Simulation summary

We ran r2SCAN+rVV10 on R-3m Bi(0001) on Pnma MoO3(100) (remark: this method failed a lab check: work of separation) and found that its work of separation is 0.500 J/m2.
When I41/amd Sn(110) on R-3m Ti5Al2C3(0001) is calculated with r2SCAN+rVV10, the work of separation is 3.16 J/m2, the shortest film–substrate distance is 2.77 Å and the work function of Sn minus that of Ti5Al2C3 is -0.285 eV.
When a PtCoO2 (0001)/NdRhO3 (011) junction is calculated with r2SCAN+rVV10 (remark: this method failed a lab check: work of separation), the work of separation is 3.69 J/m2.
When Ag(001) on B-ended Mo2B(001) (CuAl2 structure) is calculated with r2SCAN+rVV10, the work of separation is 2.35 J/m2, the work of adhesion Wad (at most 2γ_metal) is 2.35 J/m2 and the interfacial distance is 1.69 Å.
We ran r2SCAN+rVV10 on a TiAl3 (001)/cubic TaN (100) junction, coincidence cell 2 and found that its work of separation is 2.77 J/m2, its shortest film–substrate distance is 2.15 Å and its work function of TiAl3 minus that of TaN is 1.31 eV.
We ran r2SCAN+rVV10 on a BaWO4 (101)/SnO2 (101) junction and found that its work of separation is 1.02 J/m2, its shortest film–substrate distance is 2.08 Å and its interfacial dipole is -2.17 eV.
When a Sn (110)/TiO (20-1) junction is calculated with r2SCAN+rVV10, the work of separation is 1.81 J/m2, the shortest film–substrate distance is 2.83 Å and the work function of Sn minus that of TiO is 1.76 eV.
When I4/mcm Nb5Ge3(110) on Pm-3n Nb3Au(110) is calculated with r2SCAN+rVV10, the work of separation is 4.93 J/m2, the shortest film–substrate distance is 2.61 Å and the work function of Nb5Ge3 minus that of Nb3Au is -0.38 eV.